Computed values

In$_7$AlAs$_8$ [F-43m] was studied in r2SCAN, where its band gap's slope at 300 K equals -0.27 meV/K, its band gap's zero point shift equals -46 meV, its band gap's shift at 300 K equals -102 meV, its band gap's change from 0 to 300 K equals -56 meV and its mean electronic permittivity equals 12.00.